DFT results

fluorite CdF2 (Fm-3m) was studied in r²SCAN, where its calculated band-gap energy equals 3.79 eV. In the lab, it shows a band gap of 8.0 eV (approximate value). Within r2SCAN+rVV10 with HSE06 band edges, Vac_N in C6H5Cu2N5 (P21/c, No. 14) (crystallographic site 4e, x/a = 0.36, y/b = 0.67, z/c = 0.88) (remark: further charges may be stable) is found to have a number of unpaired electrons (q = 0) of 1 and a number of unpaired electrons (q = -1) of 0.00. Electrons in CaMg2ZnF8 (Cmmm) was studied in r2SCAN with spin–orbit coupling, where its maximum S²σ/τ at room temperature equals 3.1 ×10¹⁰ W/(m K² s), its maximum S²σ/τ at 600 K equals 8.7 ×10¹⁰ W/(m K² s) and its maximum S²σ/τ at 900 K equals 16 ×10¹⁰ W/(m K² s). Ta2AlCo5 (C222) was studied in r²SCAN, where its mean density of states in a window of roughly ±0.4 eV centred on E_F equals 0.658 states/eV per atom, its spin polarisation in the vicinity of the Fermi level equals -38.83 %, its max. Γ phonon freq. (computed cell) equals 380.2 cm-1, its maximum local spin moment equals 1.540 μB and its excess enthalpy over a mechanical mixture of I4/mmm TaAl3 and I4/mmm TaCo3 equals -20.02 meV atom⁻¹. Within PET-OMat-S (machine-learned potential), the yttrium palladium germanide YPd2Ge2 (P4/nmm, No. 129) is found to have an elastic constant C44 of 31.20 GPa, a polycrystalline Poisson's ratio ν (Hill average) of 0.389, a longitudinal sound speed in the polycrystalline material of 4.273 km s⁻¹, a transverse acoustic velocity v_T in polycrystalline form of 1.821 km s⁻¹ and a Debye temperature from elastic wave velocities of 230.9 K. InAs2O6 (P-31m, No. 162) was studied in G₀W₀@r2SCAN, where its band narrowing at E_F from r2SCAN to G0W0 equals -6 %, its occupied band width W_occ (G0W0 starting from r²SCAN) equals 3.45 eV and its quasiparticle renormalization factor Z at E_F from G₀W₀ on top of r²SCAN equals 0.62. Within r²SCAN, the Mg-Pd-Pt compound Mg2Pd4Pt3 (C2/m, No. 12) is found to have an absorptive part of the interband relative permittivity at 3 eV of 13 and an absorptive part of the interband relative permittivity at 5 eV of 5.3. Within r²SCAN, the zirconium silicide Zr2Si (P-62m, No. 189) is found to have a wavelength of the reflectance dip of 470 nm and a reflectance at the dip of 37 %. Within r2SCAN+rVV10 with HSE06 band edges, F-43m SiC(110) on Pbcn MgTe2O5(001) is found to have a valence-band offset (SiC minus MgTe2O5) of -0.582 eV and a conduction-band offset (SiC minus MgTe2O5) of -1.63 eV. Within r2SCAN+U, the barium niobium vanadium oxide BaNbV2O8 (C2/m, No. 12) is found to have a partial DOS of Ba 5d states at E_F per eV and Ba atom of 0.018, a partial DOS of Nb 4d states at E_F per eV and Nb atom of 0.52, a partial DOS of V 3d states at E_F per eV and V atom of 0.47 and a partial DOS of O 2p states at E_F per eV and O atom of 0.036. Within HSE06, of the electrons alone, at long wavelengths, Al4GeO8 (C2/m) is found to have a refr. index of 1.724 and a Δn of 0.061. the Mo-Co-Ir compound Mo2Co3Ir3 (P-6m2, No. 187) was studied in r²SCAN, where its saturation magnetisation μ_0M_s equals 0.40 T and its spin polarization at the Fermi level equals 4 %. The (001) surface of Cu2HgSiSeS3 (Cm) was studied in r²SCAN (remark: may be polar), where its E_surf equals 0.86 J m⁻². the Pd-Cu-Au compound PdCu4Au3 (Pmma, No. 51) was studied in r²SCAN, where its n(Pd 4d) per atom summed over filled states equals 9.5, its palladium 4d band centre (filled states only, Fermi level at zero) equals -2.68 eV, its n(Cu 3d) per atom summed over filled states equals 9.8, its copper 3d band centre (filled states only, Fermi level at zero) equals -2.43 eV, its n(Au 5d) per atom summed over filled states equals 9.7 and its gold 5d band centre (filled states only, Fermi level at zero) equals -4.83 eV. Within r2SCAN with spin–orbit coupling, InSbTe3 (P21/m) (remark: The undoped crystal's own electrons and holes change the coefficient by 10 μV/K or more up to 10²⁰ per cm³ at 300 K, up to 10²¹ at 600 K and up to 10²¹ at 900 K, and the second set's often at heavier doping and lower temperature too. Those values, of which some even have their sign reversed, hang on the overlap, and on giving electrons and holes the same relaxation time. r2SCAN can close a real gap. HSE06 gives these bands no gap) is found to have a S_undoped(300 K) with DOS scattering of -37 uV/K, a S_undoped(600 K) with DOS scattering of -63 uV/K and a S_undoped(900 K) with DOS scattering of -67 uV/K. Within HSE, F_O in MoZnTeO6 (P21212, No. 18) (Wyckoff site 4c, atomic coordinates 0.22, 0.67, 0.11) (remark: further charges may be stable) is found to have a trap level E_t − E_v (-/+) of 3.46 eV and a trap depth E_c − E_t (-/+) of 0.67 eV. Within HSE, a (010) slab of lanthanum scandium carbide LaScC (Pmmn, No. 59) (9.2 Å thick) is found to have a mean density of states in a window of roughly ±0.2 eV centred on E_F of 0.546 states/eV per atom. Within r²SCAN, the V-Ru compound V3Ru (Fm-3m, No. 225) is found to have a reflectivity (450 nm) of 59 %, a reflectivity (550 nm) of 62 %, a reflectivity (633 nm) of 64 % and a reflectivity (650 nm) of 64 %. the Sc-Pd-Zn compound ScPd2Zn10 (Fmmm, No. 69) was studied in r²SCAN, where its resistivity–mean free path product along the worst axis equals 12.8 ×10⁻¹⁶ Ω m². Sn3P4O14 (P-1, No. 2) was studied in r2SCAN+rVV10, where its effective mass of electrons along the crystallographic a axis equals 0.74 m₀, its electron effective mass at 2° from the normal to the ac plane equals 9.0 m₀ and its m_e* (⊥ ab) equals 28 m₀. Within DD-RSH-CAM, Si_Al in calcium aluminum phosphide Ca3Al2P4 (C2/c, No. 15) (remark: further charges may be stable) is found to have a trap level E_t − E_v (0/+) of 1.94 eV, a trap depth E_c − E_t (0/+) of 0.18 eV, a trap level E_t − E_v (-/0) of 1.95 eV and a trap depth E_c − E_t (-/0) of 0.17 eV. Within r²SCAN, the La-Cu-Al compound La3Cu2Al3 (Cmcm, No. 63) is found to have a modulus of rigidity (G) of 26.6 GPa, an E of 67.4 GPa, a Poisson ratio of 0.27, a density of 5.63 g cm⁻³, a bulk modulus of 48.0 GPa and a universal anisotropy index A^U of 0.96. Within r²SCAN, BaVO3 (P63/mmc) is found to have a bulk modulus K of 137 GPa. Within r2SCAN+rVV10, the barium gold tin antimonide Ba2Au3SnSb4 (P-4m2, No. 115) is found to have an absorptive part of the interband relative permittivity at 3 eV of 14 and an absorptive part of the interband relative permittivity at 5 eV of 6.2. Within HSEsol, the lutetium platinum phosphide LuPtP (F-43m, No. 216) is found to have a calculated band-gap energy of 0.00 eV. the W-Ta-Al compound WTaAl10 (P312, No. 149) was studied in EAM (force field), where its lowest q = 0 optical phonon frequency ν_opt (minus sign if imaginary) equals 35.98 cm-1. amorphous Si0.6La0.4O1.1N0.47 on 4H-SiC was studied in r2SCAN with hybrid band edges (remark: a learned potential made the glass; this method failed a lab check: barrier for electrons), where its electron barrier height equals 1.43 eV. the strontium nickel oxide Sr4NiO6 (R-3c, No. 167) (T = 600 K) was studied in r2SCAN+U, where its phonon thermal conductivity equals 2.3 W/m-K, its monoisotopic lattice thermal conductivity equals 2.3 W/m-K, its κ_L at 100 nm grain size equals 2.0 W/m-K, its phonon thermal diffusivity equals 0.84 mm²/s, its heat capacity at constant volume (C_v) equals 2.77 MJ/(m³ K) and its C_v-weighted anharmonic phonon linewidth as % of frequency equals 3.9. Within optB86b-vdW, a (001) slab of barium silver oxide Ba2AgO4 (I4/mmm, No. 139) (6.4 Å thick) is found to have a vacuum work function of 3.69 eV. Within r²SCAN, Y6Ge2C (P21/c, No. 14) is found to have a Ge-site V_zz of -5.17 ×10²¹ V/m², an EFG asymmetry parameter η at the Ge site of 0.47, an absolute value of the nuclear quadrupole coupling constant of germanium of 24.5 MHz, a highest zero-field quadrupole resonance frequency of the Ge nuclei of 4.01 MHz, a C-site V_zz of -0.59 ×10²¹ V/m² and an EFG asymmetry parameter η at the C site of 0.58. the Ba-Ag-Ga compound Ba3Ag2Ga4 (C2/m, No. 12) was studied in r²SCAN, where its n(Ba 5p) per atom summed over filled states equals 5.9, its barium 5p band centre (filled states only, Fermi level at zero) equals -13.99 eV, its n(Ag 4d) per atom summed over filled states equals 9.7, its silver 4d band centre (filled states only, Fermi level at zero) equals -5.09 eV, its n(Ga 4s) per atom summed over filled states equals 1.5 and its gallium 4s band centre (filled states only, Fermi level at zero) equals -5.76 eV. A (110) slab of Sc-Zn-Ga compound Sc2ZnGa (Fm-3m, No. 225) (9.3 Å thick) was studied in GGA-PBEsol, where its vacuum work function equals 3.88 eV.